Computed values

r2SCAN meta-GGA gives Hf₂Au (space group I4/mmm) a density of states N(E) averaged over approximately E_F ± 0.2 eV of 0.309 states/eV per atom, a mean Fermi speed of 5.612 10⁵ m/s, a direction-averaged Drude plasma frequency of 3.801 eV, an ab-plane unscreened plasma frequency of 4.066 eV, a Drude plasma frequency for light polarized along c of 3.208 eV and a ρ × λ (directional average) of 22.27 10⁻¹⁶ Ω m².
revPBE predicts that diplatinum silicide (space group I4/mmm) (biaxial ε_∥ = +1.5%, (001) plane) has a density of states N(E) averaged over approximately E_F ± 0.2 eV of 0.349 states/eV per atom, a mean Fermi speed of 7.890 10⁵ m/s, a strain energy per atom of 6.860 meV per atom and a direction-averaged in-plane stress σ_ip (positive for tension) of 4.383 GPa.
LDA (VWN) gives Zr₂Ag (space group I4/mmm) (biaxial ε_∥ = +1.5%, (001) plane) a density of states N(E) averaged over approximately E_F ± 0.2 eV of 0.591 states/eV per atom and a mean Fermi speed of 4.154 10⁵ m/s.
PBE+D3(BJ) predicts that an isolated sheet of TaSSe (bilayer, 0° twist, Se atop S) has a density of states N(E) averaged over approximately E_F ± 0.2 eV of 0.797 states/eV per atom and a bilayer E_bind per unit area of 0.376 J m⁻².
RPBE gives Hf₂ZrNbN₄ (space group I4̄m2) a density of states N(E) averaged over approximately E_F ± 0.2 eV of 0.395 states/eV per atom.
GGA-PBEsol predicts that SrAg₂Si₂ (space group I4/mmm) has a density of states N(E) averaged over approximately E_F ± 0.2 eV of 0.290 states/eV per atom, a G_VRH of 48.92 GPa, a modulus of elasticity (Hill average) of 122.9 GPa, an elastic stiffness c11 of 146.6 GPa, an elastic stiffness c12 of 33.96 GPa and an elastic stiffness c13 of 62.06 GPa.
rev-vdW-DF2 gives an isolated sheet of iron dibromide (2L, θ = 180°, Br aligned over a deeper Br atom) a density of states N(E) averaged over approximately E_F ± 0.2 eV of 0.951 states/eV per atom, a spin polarization near the Fermi level of -100 % and a largest local magnetic moment (spin contribution) of 3.452 μB.
GGA-PBE predicts that YAu (space group Pm-3m) (on the lattice of LuAu) has a density of states N(E) averaged over approximately E_F ± 0.2 eV of 0.625 states/eV per atom and a mean Fermi speed of 6.059 10⁵ m/s.
r2SCAN meta-GGA predicts that CsCl-type YIn has a density of states N(E) averaged over approximately E_F ± 0.2 eV of 0.432 states/eV per atom and a mean Fermi speed of 4.625 10⁵ m/s.
r2SCAN meta-GGA predicts that Ni2Ga3 (space group P-3m1) has a density of states N(E) averaged over approximately E_F ± 0.2 eV of 0.252 states/eV per atom, a direction-averaged Drude plasma frequency of 5.553 eV, an ab-plane unscreened plasma frequency of 5.956 eV, a Drude plasma frequency for light polarized along c of 4.643 eV, a ρ × λ (directional average) of 13.21 10⁻¹⁶ Ω m² and a resistivity–mean free path product in the basal plane of 11.62 10⁻¹⁶ Ω m².
GGA-PBEsol gives TaW₂ (space group I4/mmm) (same cell size and shape as TaNi₂) a density of states N(E) averaged over approximately E_F ± 0.2 eV of 0.485 states/eV per atom and a mean Fermi speed of 8.369 10⁵ m/s.
GGA-PBE gives B2 ruthenium monoaluminide (-2.25% (111) biaxial strain, out-of-plane dimension fixed) a density of states N(E) averaged over approximately E_F ± 0.2 eV of 0.761 states/eV per atom, a mean Fermi speed of 5.733 10⁵ m/s, a direction-averaged Drude plasma frequency of 8.034 eV, an ab-plane unscreened plasma frequency of 8.091 eV, a Drude plasma frequency for light polarized along c of 7.919 eV and a ρ × λ (directional average) of 5.417 10⁻¹⁶ Ω m².